Calculated properties

- MgZnNi$_4$O$_8$ (C2/m, monoclinic): r²SCAN+U nearest neighbours (Ni–O) 1.87 Å, nearest neighbours (Mg–O) 2.07 Å, nearest neighbours (Zn–O) 2.08 Å
- Cu$_2$C$_5$NH$_4$SCl (Pc, monoclinic): r2SCAN nearest neighbours (Cu–Cl) 2.25 Å